Calculated properties

Crystal	Space group	Theory	Mean ε2 of the transitions between bands from 800 to 2500 nm	Mean absorption of a small sphere in water from 700 to 1350 nm [μm² per μm³]	Mean absorption of a small sphere in water from 400 to 700 nm [μm² per μm³]
Ti5Al3C	P63/mcm	DFT-r2SCAN	37.1	4.6	18.3